First-principles data

Q: What does DFT (PBEsol) give for orthorhombic MnCo₅ (Amm2) (remark: doubtful)?
A: The volume of the unit cell (Z = 2) is 121.9 Å³.

Task: estimate the DFT (PBEsol) result for Ru3AgNi2 (P3m1).
Answer: volume of the unit cell 78.32 Å³ and number of formula units Z 1

Q: What does PET-MAD-S 1.6 (machine-learned potential) give for rhombohedral LaCuNCl (R3m)?
A: The volume of the unit cell (hexagonal axes) is 275.0 Å³, the number of atoms in the cell is 12 and the volume per atom is 22.91 Å³.

Task: estimate the MEAM (force field) result for orthorhombic Fe₃CoNi (Fmm2).
Answer: volume of the unit cell (20 atoms) 230.0 Å³ and volume per atom 11.50 Å³

Q: What does r2SCAN meta-GGA give for tetragonal CdZnS₂ (I4̄2d)?
A: The volume of the unit cell is 356.3 Å³, the number of formula units Z is 4 and the volume per atom is 22.27 Å³.

Task: estimate the HSE06 hybrid DFT result for triclinic BiOF (bismuth oxyfluoride) (P1).
Answer: volume of the unit cell (12 atoms) 247.9 Å³ and volume per atom 20.66 Å³

Task: estimate the MACE-MPA-0 (machine-learned potential) result for hexagonal CoAl₆Ge₂ (P6̄).
Answer: volume of the unit cell 148.4 Å³, number of formula units Z 1 and volume per atom 16.49 Å³

Task: estimate the r2SCAN meta-GGA result for monoclinic AgPb₂As₃ (Cc).
Answer: volume of the unit cell (Z = 4) 715.1 Å³

Task: estimate the DFT (PBE) result for hexagonal GaN (gallium nitride) (P6̄m2).
Answer: volume of the unit cell 20.62 Å³ and number of atoms in the cell 2

Task: estimate the r2SCAN meta-GGA result for rhombohedral Ta₂CS (R3̄m).
Answer: volume of the unit cell (hexagonal axes) 165.8 Å³ and number of atoms in the cell 12

Q: What does PBE+D3(BJ) give for TiMoSe4 (P-6m2)?
A: The volume of the unit cell (6 atoms) is 121.9 Å³ and the volume per atom is 20.31 Å³.

Task: estimate the r2SCAN meta-GGA result for orthorhombic Ti₃InN (Pmmm).
Answer: volume of the unit cell (5 atoms) 75.19 Å³ and volume per atom 15.04 Å³